Calculations on monoclinic Au₂Ga₂S₃Se [C2, monoclinic] with GAM yield a hole mass (harmonic mean over directions) of 1.079 m_e, a shear modulus (Hill average) of 14.93 GPa, a Young's modulus (Hill average) of 36.80 GPa, a Poisson's ratio (Hill average) of 0.232, a longitudinal speed of sound in a polycrystal of 2.693 km/s and a transverse speed of sound in a polycrystal of 1.591 km/s.
With r²SCAN+U+rVV10, we obtain for rhombohedral Na₂MoBr₆ (sodium molybdenum bromide) [R3̄, rhombohedral] an energy above hull of 49 meV/atom and a density of 4.00 g/cm³.
Calculations on Mg4IrAu2 [R-3m] with r2SCAN yield a mean Bader basin volume (Mg) of 6.1 Å³, a mean Bader basin volume (Ir) of 28.6 Å³ and a mean Bader basin volume (Au) of 37.2 Å³.
With r2SCAN, we obtain for rhombohedral Zn₃Al₂Se₆ (zinc aluminum selenide) [R3, rhombohedral] a strongest Raman line of 124 cm-1, a strongest Raman line percent of area of 44, a strongest Raman line efficiency of 540 ×10⁻⁹ per cm per sr, a total Raman efficiency of 1200 ×10⁻⁹ per cm per sr and a mean electronic permittivity of 5.79.
With PET-MAD-S 1.6 (machine-learned potential), we obtain for tetragonal YGaAs₂ (yttrium gallium arsenide) [P4̄m2, tetragonal] a lowest optical phonon at the zone centre (negative if imaginary) of 42.56 cm⁻¹.
Calculations on monoclinic FeP₄ (iron tetraphosphide) [C2/c, monoclinic] with r2SCAN yield an energy above hull of 0.0 meV/atom, a cohesive energy of 3.99 eV/atom and a density of 4.12 g/cm³. Experimentally, FeP4 (monoclinic, P21/c) has a density of 4.13 g/cm³ (298 K, X-ray density).
With rSCAN, we obtain for tetragonal intermetallic NbRuMo₆ [P4/mmm, tetragonal] a reflectance at 589 nm of 64.48 %, a refractive index at 589 nm of 3.967, an extinction coefficient at 589 nm of 4.472, a refractive index at 193 nm of 0.929 and an extinction coefficient at 193 nm of 3.281.
With r2SCAN, we obtain for orthorhombic Sc₂HfPt₃Ge₃ (scandium hafnium platinum germanide) [Amm2, orthorhombic] a resistivity times mean free path along worst axis of 31.7 ×10⁻¹⁶ Ω m².
Calculations on orthorhombic Ni₂Si (dinickel silicide) [Cmcm, orthorhombic] with r2SCAN yield a unscreened plasma energy of free electrons of 4.38 eV, a least unscreened plasma energy over polarisations of 3.59 eV, a lowest plasmon of 19.84 eV, a plasmonic quality −ε1/ε2 at 633 nm of 0.37, a sunlight absorbed by an opaque piece of 39 % and a daylight through a 10 nm film of 29 %. When Ni2Si (Pnma) is measured, the plasma energy is 2.4 eV (optical).
With r²SCAN+rVV10, we obtain for the Ni(001)/NaTaO₃(001) interface a spacing of 1.46 Å.
Calculations on the cubic Ba₄Sn₃SbO₁₂(211) surface [Im3̄m, cubic] with PBEsol yield a work function of 4.8 eV.
Calculations on orthorhombic intermetallic Y₂ScZn₂ [Immm, orthorhombic] with r2SCAN yield a permittivity at 633 nm (ε1) of -3.7 and a permittivity at 633 nm (ε2) of 12.
With r2SCAN, we obtain for tetragonal Tl₂PtIBr₅ [I4mm, tetragonal] (remark: doubtful) a mean electronic relative permittivity of 5.131 and a long-wavelength refractive index (mean over directions) of 2.265.
Calculations on Fe9Co7 [Pm-3m] with r2SCAN yield a nearest neighbours (Fe–Co) of 2.45 Å and a nearest neighbours (Fe–Fe) of 2.46 Å.
Calculations on c-BN(110) with a RbTmS₂(0001) overlayer with r²SCAN+rVV10 yield a work of separation of 0.27 J/m², a shortest distance across of 3.17 Å and an interface dipole of -2.18 eV.
With r2SCAN, we obtain for B diffusing interstitially in wurtzite gallium mononitride (q=+3) (remark: this method missed its lab check) a migration barrier (within the (0 0 1) plane) of 1.22 eV.